Crystal, Space group, Functional, Result
Cd₂OS, "Cm, no. 8", DFT-r2SCAN, mean Bader charge (Cd) 1.07 e; mean Bader charge (O) -1.20 e; mean Bader charge (S) -0.95 e
La3CuAl, C2/m, DFT-r2SCAN, mean Bader charge (La) 0.88 e; mean Bader charge (Cu) -1.31 e; mean Bader charge (Al) -1.34 e
Sc2FeRh9, P4/mmm, DFT-r2SCAN, mean Bader charge (Sc) 1.61 e; mean Bader charge (Fe) 0.80 e; mean Bader charge (Rh) -0.45 e
Ni8Ir, I4/mmm, DFT-r2SCAN, mean Bader charge (Ni) 0.06 e; mean Bader charge (Ir) -0.52 e
Pt₉Mn₂Zr, "P4/mmm, no. 123", DFT-r2SCAN, mean Bader charge (Zr) 1.95 e; mean Bader charge (Mn) 1.12 e; mean Bader charge (Pt) -0.47 e
Pu₃Li₄AsS₈, "R-3m, no. 166", DFT-r2SCAN, mean Bader charge (Li) 0.91 e; mean Bader charge (Pu) 1.79 e; mean Bader charge (As) 0.94 e; mean Bader charge (S) -1.24 e
MoCr2Rh5, I4/mmm, DFT-r2SCAN, mean Bader charge (Mo) 0.62 e; mean Bader charge (Cr) 0.92 e; mean Bader charge (Rh) -0.49 e
MnCaF₄, "C2/c, no. 15", r2SCAN+U, mean Bader charge (Ca) 1.70 e; mean Bader charge (Mn) 1.65 e; mean Bader charge (F) -0.84 e